## Ge3 Mg5 Sr1 [Cmcm]
r2SCAN results
reflectance at a wavelength of 450 nm: 55 %
reflectance at a wavelength of 550 nm: 57 %
reflectance at a wavelength of 633 nm: 53 %
reflectance at a wavelength of 650 nm: 53 %

## Br1 Se1 Si1 [P2/m]
r²SCAN+rVV10 shifted to the HSE06 gap results
principal refractive index at 589 nm (axis inclined 4° to c): 2.12
index of refraction at 589 nm approximately perpendicular to the bc-plane: 2.31
real part of the refractive index for E ∥ b at 589 nm: 2.42

## Hg3TeS2 [C2]
r²SCAN with spin-orbit coupling results
valence-band-edge spin splitting calculated with r²SCAN: 139 meV
linear-in-k spin-splitting parameter of the valence band edge from r²SCAN: 1.13 eV Å
Rashba-like share of the spin pattern at the top of the valence band (r2SCAN meta-GGA): 33 %
r2SCAN share of the spin texture along one axis near the VBM: 99 %
overall proportion of VBM spin polarization along one axis from r2SCAN: 96 %

## AgHgF4 [I4/mcm], at 300 K
r2SCAN results
median mean free path of heat carriers: 15 nm
median vg of heat-carrying phonons: 1.8 km s⁻¹
median phonon scattering time for heat-carrying modes: 7.2 ps

## Na3Gd(CO3)3 [Ama2]
r²SCAN and HSE06 results
remark: signs depend on the cell's orientation
piezoelectric stress coefficient e15: -0.09 C/m²
piezoelectric stress coefficient e24: -0.21 C/m²
piezoelectric stress coefficient e31: -0.16 C/m²
piezoelectric stress coefficient e32: -0.23 C/m²
piezoelectric stress coefficient e33: 0.09 C/m²

## BeZn4SSe4 [R3m]
PBEsol results
electron band mass: 0.13 m_0

## B2 La1 Pt6 [P6/mmm]
r2SCAN results
heat of formation: -0.8 eV/atom

## NiPt [R-3m], +2.25% biaxial strain in the (10-10) plane
CHGNet 0.3.0 (machine-learned potential) results
lowest q = 0 optical phonon frequency ν_opt (minus sign if imaginary): 52.19 cm-1

## Ac1 Br1 Pt1 [P-3m1]
r²SCAN+rVV10 results
Vzz(Ac): 0.182 ×10²¹ V/m²
quadrupole asymmetry parameter for actinium: 0.06
Vzz(Br): -2.37 ×10²¹ V/m²
quadrupole asymmetry parameter for bromine: 0.00
unsigned quadrupole coupling constant (QCC) of Br: 17.7 MHz
highest nuclear quadrupole resonance frequency of bromine: 8.85 MHz

## Pb [Fm-3m], (100) facet, Pb termination above Pb
r2SCAN results
isotropic part of the surface stress tensor (positive for tension): 0.3 N/m

## Cu1 O3 Sr2 [Immm], at T = 600 K
r2SCAN results
force from third-order IFCs as % of that from second-order IFCs at classical thermal displacements: 24
four-phonon share of heat-carrying phonon scattering in per cent: 9
wave-like tunneling share of κL in percent: 8

## ScGe2BiSe5 [P3m1], Ag substituting for Ge (site 2 of 2), 1 in 8
LAK results
electronic density of states near the Fermi level (within about 0.4 eV): 0.118 states/eV per atom